crystal  symmetry  method  result
ScAgO2 (scandium silver oxide)  R3m, #160  DFT-PBE  cell volume V (hexagonal axes) 162.2 Å³; number of atoms in the cell 12
AgBO2  C2/c  r2SCAN+rVV10  unit cell volume 191.0 Å³; number of atoms in the cell 16; volume per atom 11.94 Å³
C2H6Se6  P21/c  rVV10  cell volume 515.3 Å³; number of formula units Z 2
Li2CdPbO4  P2/m  DFT (r2SCAN)  unit cell volume 92.92 Å³; number of atoms in the cell 8
RbKPdCl4 (rubidium potassium palladium chloride)  Pmmm, #47  PET-MAD-S 1.6 (machine-learned potential)  conventional cell volume (7 atoms) 215.9 Å³
Li4SnO4 (lithium tin oxide)  P-1, #2  MACE-MPA-0 (machine-learned potential)  volume of the conventional unit cell 103.7 Å³; number of atoms in the cell 9; volume per atom 11.52 Å³
Y2GeS  I41/amd  r2SCAN+rVV10  unit cell volume 371.7 Å³; number of atoms in the cell 16; volume per atom 23.23 Å³
cesium silver indium chloride double perovskite  Fm-3m, #225  optB88-vdW  volume of the unit cell (40 atoms) 1160 Å³